- tetragonal HgBeSiSe4 (I-4, No. 82): HSE06 hybrid DFT volume 23.6 Å³ per atom
- ZnAlAsS (R3m): DFT (PBEsol) volume 21.1 Å³ per atom